{"formula": "Ga2AlZn3Au3Ti3", "sg": "P-1, No. 2", "xc": "BEEF-vdW", "conventional cell volume (12 atoms) [Å³]": 195.7}
{"formula": "In2PdZr", "sg": "Cmcm, No. 63", "xc": "r2SCAN+rVV10", "cell volume V (16 atoms) [Å³]": 320.5, "volume per atom [Å³]": 20.03}
{"formula": "Co2PAsSe6", "sg": "Cm, No. 8", "xc": "rev-vdW-DF2", "cell volume (Z = 2) [Å³]": 418.9}
{"formula": "Sn3GeSe4", "sg": "R3m", "xc": "PET-MAD-S 1.6 (machine-learned potential)", "cell volume (hexagonal axes) [Å³]": 681.4, "number of formula units Z": 3}
{"formula": "Ca2TeSe", "sg": "P4/mmm, No. 123", "xc": "r2SCAN+rVV10", "unit cell volume [Å³]": 347.6, "number of formula units Z": 3, "volume per atom [Å³]": 28.97}
{"formula": "antifluorite Li2O", "xc": "PBEsol+D3(BJ)", "cell volume V [Å³]": 92.81, "number of atoms in the cell": 12}
{"formula": "GeC2Si3N8", "sg": "Pm, No. 6", "xc": "DFT (LDA)", "cell volume [Å³]": 126.2, "number of atoms in the cell": 14}
{"formula": "Mg4Na2Cs2Sb3As", "sg": "I4mm, No. 107", "xc": "DFT-HSE06", "cell volume V [Å³]": 799.2, "number of formula units Z": 2, "volume per atom [Å³]": 33.30}